{"formula": "Rb2K2Co3O6", "sg": "C2/m", "xc": "PBE+U", "cell volume [Å³]": 472.4, "number of atoms in the cell": 26}
{"formula": "Hf₂MnRh", "sg": "P4/mmm", "xc": "PET-OMat-S (machine-learned potential)", "unit cell volume [Å³]": 65.81, "number of formula units Z": 1}
{"formula": "Sc3AlN4", "sg": "Pm-3m", "xc": "DFT-r2SCAN", "unit cell volume [Å³]": 85.87, "number of formula units Z": 1}
{"formula": "NpCuPO", "sg": "P4/nmm", "xc": "DFT-r2SCAN", "volume of the unit cell (Z = 2) [Å³]": 118.6}
{"formula": "YSc₅In₃", "sg": "P6₃/mcm", "xc": "DFT-r2SCAN", "cell volume V (Z = 2) [Å³]": 431.3}
{"formula": "Mg4Cu4AsP3", "sg": "I4mm", "xc": "DFT-PBEsol", "unit cell volume [Å³]": 363.7, "number of formula units Z": 2}
{"formula": "Zr₂FePdCu₂In₂", "sg": "P4̄m2", "xc": "DFT-r2SCAN", "volume of the conventional unit cell [Å³]": 133.9, "number of formula units Z": 1, "volume per atom [Å³]": 16.74}
{"formula": "CuPF6", "sg": "R-3", "xc": "DFT-r2SCAN", "cell volume V (hexagonal axes, Z = 3) [Å³]": 280.3}
{"formula": "W4CoCu", "sg": "R-3m", "xc": "EAM (force field)", "remark": "doubtful: it relaxed to a cell whose proportions differ from the given one's by over 8%", "unit cell volume (hexagonal axes, Z = 3) [Å³]": 308.0, "volume per atom [Å³]": 17.11}
{"formula": "anti-CdCl2-type Y₂C", "xc": "DFT-HSE06", "unit-cell volume (hexagonal axes) [Å³]": 207.5, "number of formula units Z": 3}
{"formula": "MgZn₃F₈", "sg": "Immm", "xc": "DFT-PBEsol", "unit cell volume (24 atoms) [Å³]": 274.9}
{"formula": "GaAlP2", "sg": "P3m1", "xc": "PET-OMat-S+D3(BJ) (machine-learned potential)", "unit cell volume [Å³]": 80.94, "number of formula units Z": 1}
{"formula": "Nd₂NiIrC₄", "sg": "Pmm2", "xc": "DFT-r2SCAN", "unit cell volume (8 atoms) [Å³]": 111.1, "volume per atom [Å³]": 13.89}
{"formula": "Li₇Pt₂", "sg": "P3̄m1", "xc": "DFT-r2SCAN", "unit cell volume (Z = 1) [Å³]": 126.6, "volume per atom [Å³]": 14.07}
{"formula": "Ga₄Te₃Se", "sg": "P3m1", "xc": "PET-MAD-S 1.6+D3(BJ) (machine-learned potential)", "conventional cell volume [Å³]": 229.9, "number of atoms in the cell": 8, "volume per atom [Å³]": 28.73}
{"formula": "Pb₂CdO₂Cl₂", "sg": "C2/m", "xc": "rVV10", "unit-cell volume [Å³]": 310.1, "number of formula units Z": 2}
{"formula": "La₂SnO", "sg": "P4/nmm", "xc": "DFT-r2SCAN", "volume of the unit cell [Å³]": 213.3, "number of atoms in the cell": 8}
{"formula": "FeRhSb₆", "sg": "C2/m", "xc": "r2SCAN+rVV10", "volume of the conventional unit cell (32 atoms) [Å³]": 782.1, "volume per atom [Å³]": 24.44}
{"formula": "Hf₅Se₃S", "sg": "Cm", "xc": "DFT-PBEsol", "volume of the unit cell [Å³]": 362.9, "number of atoms in the cell": 18}
{"formula": "Sn₅C₄Ge", "sg": "R3m", "xc": "rev-vdW-DF2", "unit cell volume (hexagonal axes) [Å³]": 567.6, "number of formula units Z": 3}
{"formula": "Rb₂O₆BrCl", "sg": "Cm", "xc": "DFT-PBE", "unit cell volume [Å³]": 368.2, "number of formula units Z": 2}
{"formula": "Pd₅Al₃", "sg": "Pbam", "xc": "DFT-r2SCAN", "volume of the unit cell [Å³]": 228.5, "number of formula units Z": 2}
{"formula": "ScAlO₃", "sg": "Pnma", "xc": "DFT-HSE06", "unit cell volume (Z = 4) [Å³]": 225.4, "volume per atom [Å³]": 11.27}
{"formula": "SrMgCu2Ge2", "sg": "P-3m1", "xc": "SCAN", "volume of the conventional unit cell [Å³]": 111.8, "number of atoms in the cell": 6}